Simulation summary

At the r2SCAN+D3 level, Heusler Ni2ZrAl shows a spin moment at the Ni site of 0.00 μB. According to DFT (r2SCAN), a (10-11)-oriented surface of CeMg2Ni9 (space group R-3m, #166) (top layer Ce, then Ni) has a workfunction of 2.86 eV. At the RPBE level, the (111) surface of KPt3Si (space group P4mm) shows a carbon adsorption energy calculated with the RPBE functional of 1.88 eV, an oxygen adsorption energy calculated with the RPBE functional of -0.14 eV and a RPBE adsorption energy difference E_ads(C) − E_ads(O) of 2.027 eV. At the hybrid DFT (HSE06) level, HgZn4SSe4 (space group R3m) (-1% biaxial strain in the (10-10) plane) shows a calculated Eg^dir of 1.206 eV, a strain energy of 1.594 meV per atom and a mean biaxial stress (tension positive) of -1.086 GPa. At the r2SCAN+U level, Ba3NiRu2O9 (space group P-3m1) shows a separation of the two highest valence bands in the VBM spin channel of 0.00 eV. At the hybrid DFT (HSE06) level, calcium at the gallium position complexed with a missing gallium atom (CaGa–VGa) in wurtzite gallium nitride (space group P63mc, #186) (remark: the host may rearrange around Ca_Ga–v_Ga(-1); Ca_Ga–v_Ga can rearrange into a lower defect) shows an E_bind for Ca_{Ga}⁻ + v_{Ga}⁰ → (Ca_{Ga}–v_{Ga})⁻ (positive = bound) of 0.84 eV. At the DFT (r2SCAN) level, Pb2MgNpO8 (space group Cmmm, #65) shows an average net Bader charge per Pb atom of 2.19 e, an average net Bader charge per Mg atom of 1.78 e, an average net Bader charge per Np atom of 2.85 e and an average net Bader charge per O atom of -1.13 e. At the DFT (r2SCAN) level, Sc5Ge3 (space group P63/mcm, #193) shows an average linear thermal expansion coefficient at 300 K of 10.7 ppm/°C, an average linear thermal expansion coefficient between 300 and 1000 K of 11.5 ppm/°C, a full-QHA average linear expansion coefficient α at 300 K of 11.2 ppm/°C, an electronic contribution to the thermal expansion coefficient of 0.2 ppm/°C, a thermodynamic Gruneisen parameter (300 K) of 1.44 and a rate of pressure rise with temperature at constant volume at 300 K of 2.8 MPa/K. At the DFT (r2SCAN) level, Pa2ZnAl3 (space group P63/mmc) shows a Zn-site Vzz of 1.76 ×10²¹ V/m², a η of the EFG at Zn of 0.00, a Zn quadrupolar coupling magnitude of 5.19 MHz, a frequency of the uppermost Zn NQR line of 1.56 MHz, an Al-site Vzz of 1.90 ×10²¹ V/m² and a η of the EFG at Al of 0.25. At the DFT (r2SCAN) level, Y3Co2Ge4 (space group C2/m) shows a per-atom electron population of the occupied Y(4d) states of 2.2, an occupied Y 4d band centre relative to EF of -2.60 eV, a per-atom electron population of the occupied Co(3d) states of 7.9, an occupied Co 3d band centre relative to EF of -2.10 eV, a per-atom electron population of the occupied Ge(4s) states of 1.4 and an occupied Ge 4s band centre relative to EF of -8.99 eV. According to DFT (r2SCAN), DyMoB4 (space group Pbam, #55) has a bulk modulus B0 of 224 GPa. According to DFT (r2SCAN), Co3InSn5 (space group C2/m) has a Co–Sn nearest-neighbor distance of 2.48 Å and a Co–In nearest-neighbor distance of 2.51 Å. According to rMS-RPBEl, CaMg2Zn3 (space group P4/mmm, #123) has an average volume per atom of 20.1 Å³ per atom. According to DFT (r2SCAN), Y10OsAl3 (space group P63/mmc, #194) has an average net Bader charge per Y atom of 1.00 e, an average net Bader charge per Os atom of -3.36 e and an average net Bader charge per Al atom of -1.92 e. According to hybrid DFT (HSE06), CsNaMg2P2 (space group P4mm, #99) has a calculated band-gap energy of 1.82 eV. At the r2SCAN+rVV10 level, C16H10F6N2O2Pd (space group P-1, #2) shows an energy above the convex hull of 297 meV per atom, a cohesive energy (E_coh) of 5.11 eV/atom and a mass per unit volume of 2.14 g/cm3.